Calculated properties

WLaO4 in Cmmm, No. 65; r²SCAN; lowest Γ-point phonon frequency excluding acoustic modes (imaginary reported as negative) -82.68 1/cm
stillwellite-type PbBPO5; r²SCAN (remark: has imaginary modes; without LO-TO splitting); highest-frequency Γ mode without LO–TO splitting 1172 1/cm
AlCdSbS in I212121, No. 24; HSE; computed electronic band gap 1.25 eV
C4H12AgNS5 in Cc, No. 9; r2SCAN+rVV10; formation enthalpy -0.13 eV/atom